A two-dimensional structure of AsSbSe2Te (space group R3m, no. 160) (3-layer) was studied in PBE+D3(BJ), where its cleavage energy equals 0.46 J/m².

Within PBE+D3(BJ), a two-dimensional structure of SnO (space group Pmn21, no. 31) (2-layer) is found to have a cleavage energy of 0.41 J/m².

Within r²SCAN+rVV10, a two-dimensional structure of ordered W0.5Mo0.5Te2 (space group Cm, no. 8) (4-layer) is found to have a cleavage energy of 0.36 J/m².

A two-dimensional structure of Janus SnSSe (space group P3m1, no. 156) (2-layer) was studied in PBE+D3(BJ), where its cleavage energy equals 0.36 J/m².